Sc6In3P2N in C2/m was studied in r²SCAN+D3(BJ), where its cell volume equals 479.4 Å³ and its number of formula units Z equals 2.